Computed values

| Compound | Symmetry | Method | Result |
|---|---|---|---|
| Cs3InSb2 | Ibam, No. 72 | r2SCAN+rVV10 | unit cell volume 1104 Å³; number of atoms in the cell 24 |
| MnSi3P5 | P1, No. 1 | r2SCAN meta-GGA | cell volume (Z = 1) 142.7 Å³; volume per atom 15.85 Å³ |
| SrCaO2 | Pnma, No. 62 | r2SCAN meta-GGA | conventional cell volume 252.6 Å³; number of formula units Z 4; volume per atom 15.79 Å³ |
| Y2Sc2GaN5 | Immm, No. 71 | PET-OMat-S (machine-learned potential) | unit cell volume (20 atoms) 253.0 Å³; volume per atom 12.65 Å³ |